DFT results

| crystal | space group | case | theory | remark | result |
|---|---|---|---|---|---|
| GaAl2P2As | #119 | - | M08-HX | - | calculated Eg (direct) 4.647 eV |
| Zn8Sc15SbO32 | R-3m | - | hybrid DFT (HSE06) | - | density ρ 4.50 g/cc; decomposition energy (negative if stable) 67 meV/atom |
| In2Se3 | #44 | selenium on the indium site | DD-RSH-CAM | - | (0/+) thermodynamic transition level above the valence band edge 0.30 eV; (0/+) thermodynamic transition level below the conduction band edge 1.15 eV; (-/0) thermodynamic transition level above the valence band edge 0.53 eV; (-/0) thermodynamic transition level below the conduction band edge 0.92 eV |
| amorphous Y2O3 | - | Si on O's site, mean over sites | DFT (r2SCAN) | the same calculation in HSE06 failed its lab check; a learned potential made the glass | (+/2+) thermodynamic transition level above the valence band edge 2.86 eV; (0/+) thermodynamic transition level above the valence band edge 2.55 eV; (-/0) thermodynamic transition level above the valence band edge 3.37 eV; (2-/-) thermodynamic transition level above the valence band edge 3.26 eV; (0/2+) thermodynamic transition level above the valence band edge 2.70 eV; (2-/0) thermodynamic transition level above the valence band edge 3.31 eV |
| Co4Cu5 | #139 | in the unit cell of Co4Pt5 | DFT (PBEsol) | - | lowest zone-centre optic mode frequency (negative when imaginary) 94.94 cm-1 |
| Cs2KGaSb2 | #72 | - | r2SCAN+rVV10 | - | EFG tensor eigenvalue Vzz for Sb -26.3 ×10²¹ V/m²; antimony electric field gradient (EFG) asymmetry parameter 0.35; Sb quadrupolar coupling constant CQ (absolute value) 345 MHz; highest zero-field quadrupole resonance frequency of the Sb nuclei 101 MHz |
| Li3PSe4 | #121 | - | hybrid DFT (HSE06) | - | me* 0.98 m_0 |
| YBi2O4Te | P4/mmm | - | DFT (r2SCAN) | - | elastic stiffness C11 137 GPa; elastic stiffness C12 94.5 GPa; elastic stiffness C13 29.6 GPa; elastic stiffness C33 77.7 GPa; elastic stiffness C44 23.2 GPa; elastic stiffness C66 77.4 GPa |